Computed values

* TaAc2LiO6 in R-3, no. 148: r²SCAN conventional cell volume (hexagonal axes) 398.7 Å³, number of atoms in the cell 30